{"formula": "tetragonal strontium lanthanum nickel oxide (SrLaNiO₄)", "sg": "I4mm", "xc": "PBEsol", "remark": "doubtful", "unit cell volume (Z = 2) [Å³]": 176.2}
{"formula": "orthorhombic Nb₃Hf₂SiCN₃", "sg": "Imm2", "xc": "PBE", "volume of the unit cell (20 atoms) [Å³]": 253.6}